TiC<sub>6</sub> (space group R-3m), double counting: fixed, bands: pbesol, kelvin: 600 / PBEsol+DMFT at 600 K with a fixed double counting / magnetic-ion PDOS normalized to the total DOS at the poorer DMFT gap edge (0 when the gap is absent or determined by a wide band): 0.00 % / electronic heat capacity coefficient by DMFT: 34.3 mJ/(mol K²)
dititanium carbide (Ti2C) (space group R-3m), double counting: fixed, bands: r2scan, kelvin: 600 / r2SCAN+DMFT at 600 K with a fixed double counting / magnetic-ion PDOS normalized to the total DOS at the poorer DMFT gap edge (0 when the gap is absent or determined by a wide band): 0.00 % / electronic heat capacity coefficient by DMFT: 5.79 mJ/(mol K²)